{"formula": "orthorhombic AuSbSe", "sg": "Pmn2_1", "xc": "r²SCAN+rVV10", "nearest-neighbour bond length d(Sb–Se) [Å]": 2.60, "nearest-neighbour bond length d(Au–Se) [Å]": 2.62}
{"formula": "orthorhombic Pd5Sn", "sg": "Cmme", "xc": "r2SCAN", "nearest-neighbour bond length d(Pd–Sn) [Å]": 2.76, "shortest Pd–Pd bond length [Å]": 2.77}